Computed values

formula	space group	functional	result	observed
Ag5LaS4	C2/m	hybrid DFT (HSE06)	calculated minimum direct band gap 1.13 eV; calculated Eg (with SOC) 1.10 eV	-
Ti6Na2O13	C2/m	PBE0	calculated minimum direct band gap 5.47 eV	band gap 3.5 eV (powder)
CaTl3Cs3Cl8	R-3m	r2SCAN+rVV10	calculated minimum direct band gap 4.26 eV; calculated Eg (with SOC) 3.89 eV	-
BaSbS2F	Pnma	HSE06+D3	calculated minimum direct band gap 1.01 eV; mass density 4.79 g/cm³; formation energy ΔEcp relative to the most competing phases 43 meV per atom	-
GaNaGe2O6 clinopyroxene	-	hybrid DFT (HSE06)	calculated minimum direct band gap 5.05 eV; calculated Eg (with SOC) 4.80 eV	-
C14H10Br2Cu2N4	C2/c	r2SCAN+rVV10	calculated minimum direct band gap 0.76 eV	-
crednerite MnCuO2	-	hybrid DFT (HSE06)	calculated minimum direct band gap 2.34 eV	-
RhZn2F8	C2/m	DFT (r2SCAN)	calculated minimum direct band gap 0.41 eV	-
NpBaO4	Pbcm	hybrid DFT (HSE06)	calculated minimum direct band gap 3.79 eV; calculated Eg (with SOC) 3.41 eV	-
ZnLi2GeS4	I-42m	hybrid DFT (HSE06)	calculated minimum direct band gap 3.37 eV	ZnLi2GeS4 (β, monoclinic, Pc): band gap 3.49 eV
CaBi2O6	P42/mnm	DFT (r2SCAN)	calculated minimum direct band gap 0.09 eV; calculated Eg (with SOC) 0.12 eV	-
Ca8As5Cl	I-4	r2SCAN+rVV10	calculated minimum direct band gap 1.75 eV	-